formula  space group  system  functional  remark  result  observed
Zn(0001) on top of Pb-ended tetragonal perovskite-type PbTiO3(100)  -  -  r2SCAN+rVV10  this method failed its lab check  work of separation 0.66 J m⁻²; adhesion work (no more than twice the surface energy of the metal) 0.66 J m⁻²; equilibrium contact angle 82 deg  -
BaAuIn3  I4mm  neutral Au interstitial, 25-atom cell  r2SCAN+SOC  -  N(E) within ~0.4 eV of E_F 0.371 states/eV per atom  -
Zr24IrO47  P1  -  DFT (PBEsol)  -  ΔH_f -3.39 eV/atom  -
Ti3NiAl2O  Fd-3m  -  r2SCAN meta-GGA  -  elastic stiffness C11 346 GPa; elastic stiffness C12 81.5 GPa; elastic stiffness C44 128 GPa  -
P4/nmm LaOF(101) on F-43m BeS(111)A, fit 3  -  -  r2SCAN+rVV10  -  work of separation 1.03 J m⁻²; shortest distance across the interface 1.60 angstrom; interface dipole potential -1.48 eV  -
monoclinic Mo2S2Sb(1 0 -1)  P21/m  Sb termination above S  r2SCAN meta-GGA  -  isotropic part of the surface stress tensor (positive for tension) 1.4 N/m  -
Sr2Pt4SnAs3  P-4m2  119Sn Mössbauer spectrum  r2SCAN meta-GGA  -  δ(Sn) relative to CaSnO3 or SnO2 1.91 mm/s; Sn quadrupole splitting 1.26 mm/s; main component V_zz of the EFG tensor at Sn -15.2 ×10²¹ V/m²; (V_xx − V_yy)/V_zz at the Sn site 0.00  -
orthorhombic Ca7GeN2Sn2  Cmmm  -  r2SCAN meta-GGA  -  interband imaginary permittivity ε″ at 0.5 eV 14; interband imaginary permittivity ε″ at 0.75 eV 4.2; interband imaginary permittivity ε″ at 1 eV 4.8; interband imaginary permittivity ε″ at 1.25 eV 6.7; interband imaginary permittivity ε″ at 1.5 eV 15; interband imaginary permittivity ε″ at 2 eV 11  -
Ac3Mg2TaO9  P-3m1  -  r2SCAN meta-GGA  -  conduction-band effective mass parallel to the ab plane 1.0 m_e; electron effective mass along [001] 0.54 m_e  -
TbN  Fm-3m  electrons  HSE06 hybrid DFT  -  thermoelectric power (TEP) at 900 K with doping of 1e+18 per cubic centimetre -410 μV K⁻¹; thermoelectric power (TEP) at 900 K with doping of 1e+19 per cubic centimetre -369 μV K⁻¹; thermoelectric power (TEP) at 900 K with doping of 1e+20 per cubic centimetre -185 μV K⁻¹  -
orthorhombic rubidium gold arsenide Rb2AuAs  Cmcm  -  r2SCAN+rVV10  -  E_hull 0.0 meV per atom; atomization energy per atom 2.72 eV/atom; ρ_calc 5.78 g/cc; formation energy per atom including spin-orbit coupling -0.580 eV/atom  -
monoclinic P8S3Se  Cm  -  r2SCAN+D3(BJ)  -  ρ_calc 2.936 g/cc; ⟨d_NN⟩ 2.202 angstrom; unit-cell edge length a 10.52 angstrom; b 6.562 angstrom; lattice constant c 7.547 angstrom; lattice angle β of the conventional cell 113.4 deg  -
tetragonal intermetallic Ni9IrGa2  P4/mmm  -  r2SCAN + spin-orbit coupling  -  spin magnetisation 0.45 T  -
L12-ordered Au3Cu  -  (110)-plane biaxial strain: +2%, cell clamped out of plane  r2SCAN meta-GGA  without LO-TO splitting  highest phonon wavenumber at q = 0 (without LO–TO splitting) 143 cm⁻¹  -
amorphous AlN  -  Fe on Al's site, mean over sites  HSE06 hybrid DFT  this method missed its lab check in oxides; a learned potential made the glass; only 3 of 6 sites gave a value  vertical defect level above E_v, charge state 0 to +1 0.18 eV; E_CBM − ε_vert(0→+1) 3.35 eV  -
tetragonal cobalt aluminum oxide Co3AlO6  I41/amd  -  r2SCAN meta-GGA  -  electronic contribution to the dielectric constant from r2SCAN 6.25  -
orthorhombic intermetallic Nb3Rh3Pd2  Immm  -  r2SCAN meta-GGA  -  real part of the relative permittivity at 633 nm 0.05; dielectric loss factor ε″ at 633 nm wavelength 40  -
cubic strontium yttrium tantalum oxide Sr2YTaO6  Fm-3m  -  r2SCAN meta-GGA  -  average net Bader charge per Sr atom 1.66 e; average net Bader charge per Y atom 2.20 e; average net Bader charge per Ta atom 3.02 e; average net Bader charge per O atom -1.42 e  -
triclinic C16H16BFeP  P-1  -  r2SCAN+rVV10  -  electron effective mass at 10° from [11−1] 10 m_e; electron effective mass at 12° from [111] 20 m_e; electron effective mass at 3° from [1−10] 30 m_e  -
beta-Si3N4  P63/m  Bi on Si's site, in the growth that favours it most  r2SCAN with HSE06 band edges  -  defect formation energy E^f for a mid-gap Fermi level 5.95 eV  -
orthorhombic beryllium hafnium zirconium telluride Be2HfZrTe2  Amm2  -  r2SCAN+rVV10  -  bulk modulus B_0 52 GPa  -
orthorhombic titanium telluride TiTe  Pnma  -  r2SCAN meta-GGA  -  G-modulus 45.9 GPa; E 106 GPa; negative ratio of transverse to axial strain 0.16; ρ_calc 6.48 g/cc; bulk modulus under hydrostatic loading 49.9 GPa; universal elastic anisotropy (A_U) 0.86  -
monoclinic intermetallic Fe2Pt3Ni  C2/m  -  DFT (PBEsol)  -  lowest optical phonon frequency at Γ (imaginary shown as negative) 90.51 cm⁻¹  -
Bi6MoO9Cl6  C2/m  -  HSE06 hybrid DFT  -  theoretical minimum direct band gap 3.26 eV; theoretical E_gap with SO coupling 1.82 eV  -
monoclinic intermetallic Ca2Ag6Sn  C2/m  -  r2SCAN meta-GGA  -  interband imaginary permittivity ε″ at 0.5 eV 66; interband imaginary permittivity ε″ at 0.75 eV 42; interband imaginary permittivity ε″ at 1 eV 50; interband imaginary permittivity ε″ at 1.25 eV 38; interband imaginary permittivity ε″ at 1.5 eV 29; interband imaginary permittivity ε″ at 2 eV 15  -
Pb2MnSnCl8  P2/m  -  r2SCAN+U+rVV10  -  CBM effective mass 1.20 m_e  -
monoclinic HgC4N2H4Br2  C2/m  -  r2SCAN+rVV10  -  elastic stiffness C11 29.5 GPa; elastic stiffness C12 7.0 GPa; elastic stiffness C13 14.4 GPa; elastic stiffness C22 49.4 GPa; elastic stiffness C23 9.1 GPa; elastic stiffness C33 32.1 GPa  -
Ba2Cu2GaF12  P-1  -  r2SCAN meta-GGA  may be too low, without LO-TO splitting  maximum phonon wavenumber 585 cm⁻¹  -
rhombohedral CrC3N3H6S6  R-3  -  r2SCAN+rVV10 shifted to the HSE06 gap  -  direct optical absorption onset E_onset at 1 μm⁻¹ 3.55 eV; theoretical offset of the absorption onset above the band gap 0.04 eV; direct optical absorption onset E_onset at 10 μm⁻¹ 3.84 eV; direct contribution to the absorption coefficient at 589 nm 0.00 per μm; maximum theoretical PV efficiency for a 0.5-micrometer-thick absorber (direct absorption only) 1.1 %  -
SmCuAl  P-62m  -  r2SCAN meta-GGA  -  interband imaginary permittivity ε″ at 3 eV 13; interband imaginary permittivity ε″ at 5 eV 7.9  -
orthorhombic magnesium copper vanadium oxide MgCuVO4  Cmcm  substitutional S impurity at the O site (S_{O}) (4-fold site), substituted fraction x = 1/16  DFT (PBEsol)  -  theoretical maximum bandgap in the neighbourhood of the Fermi energy 0.968 eV; theoretical energy of the lowest unoccupied state relative to the highest occupied state 0.968 eV  -
PrSF  P4/nmm  -  r2SCAN meta-GGA  4f levels left out  E_hull 0.0 meV per atom; ρ_calc 5.75 g/cc  density = 5.97 g/cm³ (tetragonal PbFCl type, X-ray density)